ScHf2Zr in Imm2 by r²SCAN => volume of the unit cell (Z = 2) 183.7 Å³
Ag2Te (silver telluride) in P63/mmc by PBEsol => volume of the unit cell 145.4 Å³, number of formula units Z 2, volume per atom 24.24 Å³
ZrTi2Pd3GeSi2 in Cm by PBEsol => volume of the unit cell 309.9 Å³, number of formula units Z 2
TaVIr2 in P4/mmm by r²SCAN => volume of the unit cell 59.08 Å³, number of formula units Z 1
C6H18I6N2Pb in P21/c by r2SCAN+rVV10 => volume of the unit cell (66 atoms) 1044 Å³
LiLa2CuO2S2 in P-4m2 by r²SCAN => volume of the unit cell (8 atoms) 136.9 Å³, volume per atom 17.11 Å³
MnAsPO6 in P312 by MACE-MPA-0 (machine-learned potential) => volume of the unit cell (9 atoms) 93.44 Å³, volume per atom 10.38 Å³
CuFeCr2O7 in P1 by r2SCAN+U => volume of the unit cell (Z = 1) 129.1 Å³